Formula	Space group	System	measured	Theory	Remark	Result
CaAs	P-62m, #189	at 300 K	-	r2SCAN+rVV10	-	wavenumber below which vibrational modes carry 50% of the heat current 57 cm⁻¹; wavenumber below which vibrational modes carry 90% of the heat current 133 cm⁻¹
TmFe6Sn6	P6/mmm, #191	-	-	r²SCAN	-	ε2^inter(0.5 eV) 42; ε2^inter(0.75 eV) 46; ε2^inter(1 eV) 34; ε2^inter(1.25 eV) 30; ε2^inter(1.5 eV) 26; ε2^inter(2 eV) 23
AuGa	Pnma, #62	-	-	HSE06	-	HSE06 bulk modulus 99 GPa
ZnSc4N3	P63/mmc, #194	-	-	r2SCAN, for the best-conducting or the mean polarisation	-	lowest plasmon energy (best-conducting or mean polarization) 1.92 eV
Cu2ZnGeS2Te2	C2	-	-	PBEsol	without LO-TO splitting	highest Γ-point phonon frequency 328 cm⁻¹
Pb3TeO4I2	Amm2, #38	-	-	HSE06	-	calculated band gap 2.61 eV
Li2PtAu5	I4/mmm, #139	-	-	r²SCAN	-	real part of the dielectric function at 633 nm -11; Im(ε) at 633 nm 15
BaCaMgSbP	Cmc21, #36	Mg vacancy defect (Vac_Mg), in the growth that favours it most	-	r2SCAN+rVV10 with HSE06 band edges	further charges may be stable	defect formation energy with EF halfway between the VBM and CBM 1.75 eV
Mg2Zr5O12	P-1, #2	(10-4) slab	-	r²SCAN	-	surface energy per unit area 1.15 J/m2
ordered Hf0.5Ti0.5O2	P2/c, #13	on the lattice of HfZrO4	Hf0.5Ti0.5O2 (orthorhombic, Pbcn): refractive index = 2.2 (film, at 550 nm, annealed, XPS Hf:Ti 0.38:0.62)	HSE06+BSE	-	electron–hole binding energy of the lowest direct excitonic state 0.562 eV; first bright exciton energy EX 3.643 eV; 589 nm refractive index with excitonic contributions included 2.359
LaIrP	P213, #198	-	-	r²SCAN	-	cell volume per atom 20.9 Å³ per atom
Hf3CuZn3	Imm2	-	-	r²SCAN	-	average Bader charge of Hf 1.19 e; average Bader charge of Cu -0.92 e; average Bader charge of Zn -0.88 e
Ti3TaMn2	P4/mmm	-	-	r²SCAN	-	E_form -0.04 eV per atom
Na8Ga2O7	P21/c, #14	Mg-for-Ga substitution (Mg_Ga), site 4e at 0.19 0.72 0.15	-	r2SCAN with HSE06 band edges	further charges may be stable	no-phonon line energy for electron trapping by the defect in charge state 0 2.04 eV; lattice reorganization energy λ (e⁻ capture, initial q = 0) 0.97 eV; average phonon energy for electron capture in charge state 0 48 meV; lower-bound estimate of the Huang–Rhys parameter S for electron trapping in charge state 0 20.2; classical electron capture barrier ΔEb (initial charge 0) 0.29 eV; PL band maximum ħω_max for radiative capture of a CBM electron in charge state 0 1.07 eV
SrMg2Ag4	I4/mmm, #139	-	-	PET-OMAD-S (machine-learned potential)	-	modulus of rigidity (Hill average) 24.70 GPa; VRH Young's modulus 64.49 GPa; c11 97.86 GPa; c12 47.08 GPa; c13 27.55 GPa; c33 99.06 GPa
La2Zr2O7	Fd-3m	interstitial O, in the growth that favours it most	-	r2SCAN with HSE06 band edges	-	defect formation energy with EF halfway between the VBM and CBM -0.72 eV
Hf2Nb5Tc	Pmm2	-	-	r²SCAN	-	E_form -0.11 eV per atom
La4Cu4O4SeS3	P4mm, #99	-	-	r²SCAN	-	n-type DOS effective mass 0.83 mₑ; NC (300 K) 1.9e+19 cm^-3; splitting between the lowest and second-lowest conduction bands 0.30 eV; hole eff. mass 1.1 mₑ; hole DOS mass mdh 2.4 mₑ; hole effective density of states (Nv) at 300 K 9.1e+19 cm^-3
La4GeSe3	I4/mmm, #139	(100) slab	-	PBEsol	-	electron work function 2.78 eV
CaLa2Ir	R-3m, #166	-	-	BEEF-vdW	-	calculated band gap 0.00 eV
Co2Al2Si	P-3m1, #164	-	-	r²SCAN	-	ρ 5.24 g/cm3; energy relative to competing phases 31 meV atom⁻¹; cohesive energy Ec 4.71 eV per atom; DOS at EF 0.59 per eV per atom
Ni2SeS	Cmm2	-	-	r²SCAN	-	intraband plasma frequency 3.49 eV; root mean square (RMS) electron velocity on the Fermi surface 2.76 ×10⁵ m/s; product of resistivity and mean free path 12.1 ×10⁻¹⁶ Ω m²; minimum plasma energy ħω_p 3.38 eV; largest principal plasma frequency 3.69 eV; ρλ along the most favorable axis 10.8 ×10⁻¹⁶ Ω m²
N2S3O5	P21/c, #14	(10-1) slab	-	r2SCAN+rVV10	-	surface energy per unit area 0.15 J/m2
LuScTe2	P-3m1, #164	-	-	PET-OMat-S (machine-learned potential)	-	cell volume per atom 26.6 Å³ per atom